Q: What does HSE06 hybrid DFT give for Re4 Ta2 W1 in C2/m, #12?
A: The unit cell volume is 218.8 Å³ and the number of atoms in the cell is 14.

Q: What does r2SCAN meta-GGA give for As1 Nb1 O4 in Pna2₁, #33?
A: The unit cell volume is 321.6 Å³ and the number of formula units Z is 4.

Q: What does GGA-PBE give for zircon-type ScPO₄?
A: The unit cell volume (Z = 4) is 259.2 Å³.

Task: estimate the GGA-PBE result for Pb2ZrTiO6 in Pmm2.
Answer: unit cell volume 144.0 Å³ and number of atoms in the cell 10

Task: estimate the r2SCAN meta-GGA result for Au1 Ga1 Sn1 in F-43m, #216.
Answer: unit cell volume (Z = 4) 264.7 Å³ and volume per atom 22.06 Å³

Task: estimate the HSE06+D3 result for MgSnO2 in I4mm.
Answer: unit cell volume 133.2 Å³ and number of formula units Z 2

Task: estimate the DFT-LDA result for Ca1 Cl2 in Fd-3m, #227.
Answer: unit cell volume 1363 Å³ and number of atoms in the cell 48

Q: What does r2SCAN meta-GGA give for CaGa2Al2 in I4/mmm?
A: The unit cell volume is 197.0 Å³, the number of atoms in the cell is 10 and the volume per atom is 19.70 Å³.

Task: estimate the AM05 result for Li1 Nb1 O3 in R3m, #160.
Answer: unit cell volume (hexagonal axes, 15 atoms) 186.4 Å³

Task: estimate the MACE-MPA-0 (machine-learned potential) result for Fe2Co3Pd3 in P-1.
Answer: unit cell volume 105.3 Å³ and number of formula units Z 1

Q: What does r2SCAN meta-GGA give for Ge2 O6 Sc1 Ta1 in Amm2, #38?
A: The unit cell volume (20 atoms) is 268.9 Å³.

Q: What does HISS give for GaSb4As5 in Cm?
A: The unit cell volume (20 atoms) is 696.3 Å³.

Q: What does BEEF-vdW give for CuAg2TaSSe3 in Cm?
A: The unit cell volume is 453.4 Å³ and the number of formula units Z is 2.

Task: estimate the MACE-MPA-0 (machine-learned potential) result for C1 N1 Ti1 W1 in P4/mmm, #123.
Answer: unit cell volume (4 atoms) 39.62 Å³ and volume per atom 9.906 Å³

Q: What does SevenNet-l3i5 (machine-learned potential) give for La1 O8 Ta2 Y1 in P2, #3?
A: The unit cell volume (Z = 1) is 160.8 Å³ and the volume per atom is 13.40 Å³.

Q: What does PET-MAD-S 1.6 (machine-learned potential) give for Ag2 In1 Sn1 in Cmmm, #65?
A: The unit cell volume (Z = 2) is 167.6 Å³.

Task: estimate the r2SCAN+D3(BJ) result for ZrSeHBr in R3m.
Answer: unit cell volume (hexagonal axes) 227.9 Å³ and number of formula units Z 3

Q: What does r2SCAN meta-GGA give for Hf7 N8 Sr1 in Fm-3m, #225?
A: The unit cell volume is 777.0 Å³ and the number of atoms in the cell is 64.

Q: What does GGA-PBEsol give for Ag3 Au1 Cs4 O4 in Fmm2, #42?
A: The unit cell volume is 1258 Å³, the number of atoms in the cell is 48 and the volume per atom is 26.20 Å³.

Task: estimate the GGA-PBEsol result for Ge1 Pb3 in P-4m2, #115.
Answer: unit cell volume 143.7 Å³ and number of atoms in the cell 4

Task: estimate the SCAN result for L12 TiAl3 in Pm-3m.
Answer: unit cell volume (Z = 1) 61.82 Å³

Q: What does r2SCAN meta-GGA give for Pb3SnO6 in R3?
A: The unit cell volume (hexagonal axes) is 434.7 Å³, the number of atoms in the cell is 30 and the volume per atom is 14.49 Å³.

Task: estimate the r2SCAN meta-GGA result for WC-type VN in P-6m2.
Answer: unit cell volume 16.98 Å³ and number of atoms in the cell 2

Q: What does r2SCAN+rVV10 give for Ag1 Al2 I1 Te3 in Cm, #8?
A: The unit cell volume is 459.3 Å³, the number of atoms in the cell is 14 and the volume per atom is 32.81 Å³.

Task: estimate the CHGNet 0.3.0 (machine-learned potential) result for Bi2 O2 Se1 in I4/mmm, #139.
Answer: unit cell volume (10 atoms) 192.2 Å³ and volume per atom 19.23 Å³

Task: estimate the SOGGA11 result for Ga2 O4 Sr1 in Fd-3m, #227.
Answer: unit cell volume 724.7 Å³ and number of formula units Z 8

Task: estimate the PBE+D3(BJ) result for SrHgPBr in Pmm2.
Answer: unit cell volume (4 atoms) 117.1 Å³

Task: estimate the GGA-PBEsol result for Ca1 O4 Sn3 in P-62c, #190.
Answer: unit cell volume 267.8 Å³ and number of formula units Z 2

Task: estimate the r2SCAN meta-GGA result for Si1 Zr3 in P4₂/n, #86.
Answer: unit cell volume 661.7 Å³ and number of atoms in the cell 32

Q: What does r2SCAN meta-GGA give for LaAu4Ge3 in P4/mmm?
A: The unit cell volume (Z = 1) is 163.5 Å³.

Q: What does Stillinger-Weber (force field) give for Hg3SSe2 in P3m1?
A: The unit cell volume (Z = 2) is 324.9 Å³.

Task: estimate the r2SCAN meta-GGA result for 1T-ZrTe2 in P-3m1.
Answer: unit cell volume (Z = 1) 97.62 Å³